delta′-strontium metasilicate, interstitial H by HSE06 → (+/-) transition level above the valence band 4.42 eV, (+/-) transition level below the conduction band 2.09 eV
MnPd7 (Fm-3m) by HSE12 (remark: not the ground state) → average DOS within approximately ±0.4 eV of the Fermi level 0.390 states/eV per atom, spin polarization P close to the Fermi level -68.04 %, maximum atom-resolved spin moment 4.516 μ_B
Co6GaAl5 (Cmmm) by r2SCAN → V/N 11.3 Å³/atom
crystalline NbW on amorphous HfO2 with 4.5 O/nm² between them by r2SCAN (remark: a learned potential made the glass; this method failed its lab check) → eWF 4.082 eV
carbon (C) (Fd-3m), Te substitutional by r2SCAN with HSE06 band edges → zero-phonon line energy E_ZPL for capture of a hole by the defect with charge +1 3.11 eV, lattice reorganization energy λ (h⁺ capture, initial q = +1) 0.55 eV, average phonon energy ⟨ħω⟩ for hole trapping at a defect of charge +1 90 meV, S (Huang–Rhys, lower bound) for h⁺ capture at q = +1 6.1, classical barrier for nonradiative hole capture in charge state +1 2.98 eV, PL band maximum ħω_max for radiative capture of a VBM hole in charge state +1 2.56 eV
NdAuSb (P63/mmc) by r2SCAN → reflectance at a wavelength of 450 nm 47 %, reflectance at a wavelength of 550 nm 55 %, reflectance at a wavelength of 633 nm 51 %, reflectance at a wavelength of 650 nm 51 %
HfTiMnRh (P4mm), (110) surface, 8.7 Å film by r2SCAN (remark: doubtful) → magnetic moment per atom 0.33 μ_B/atom
ZrGe2O6 (C2/c), p-type conduction by HSE06 + SOC → thermopower at 300 K for a doping level of 1e+18 cm⁻³ 704 μV/K, thermopower at 300 K for a doping level of 1e+19 cm⁻³ 506 μV/K, thermopower at 300 K for a doping level of 1e+20 cm⁻³ 309 μV/K, thermopower at 300 K for a doping level of 1e+21 cm⁻³ 124 μV/K
Na2CaBr4 (I4/mmm) by r2SCAN → V/N 34.4 Å³/atom
mercury telluride (HgTe) (F-43m), negative charge carriers (e⁻) by HSE06 + SOC → thermopower at 300 K for a doping level of 1e+18 cm⁻³ -81 μV/K, thermopower at 300 K for a doping level of 1e+19 cm⁻³ -45 μV/K
Zn2GeSiN4 (I-4), Si vacancy by HSE06 (remark: further charges may be stable) → (0/3-) transition level above the valence band 3.28 eV, (0/3-) transition level below the conduction band 0.73 eV, (3-/4-) transition level above the valence band 3.71 eV, (3-/4-) transition level below the conduction band 0.30 eV
delafossite ScCuO2 (R-3m) by HSE06 → a-axis length 3.229 Å, lattice parameter c 17.11 Å, mass density 4.531 g cm⁻³, average nearest-neighbor distance 1.908 Å, shortest center-to-vertex distance in the Sc coordination polyhedron 2.122 Å, first-shell Sc bond distance (max.) 2.122 Å; vs experiment: a = 3.22, c = 17.099 Å (delafossite)
huntite-type YAB by r2SCAN → max. EO coefficient rij 1.43 pm/V, largest product of the cubed refractive index and the Pockels coefficient 8.05 pm/V, largest electro-optic n³r normalised to the permittivity along the field 0.82 pm/V
(100)-oriented Mn3InC surface (Pm-3m), top layer MnIn, then Mn2C and, on the other side, top layer Mn2C, then MnIn by r2SCAN → averaged surface energy E_surf 1.39 J/m2, half the trace of the mean surface stress tensor (tensile positive) 1.5 N/m
ordered In0.25Ga0.75P (P-4m2) by GFN1-xTB (tight binding) → V/N 23.2 Å³/atom
KCuIn2S4 (R3m) by HSE06 → computed VBM–CBM gap 1.32 eV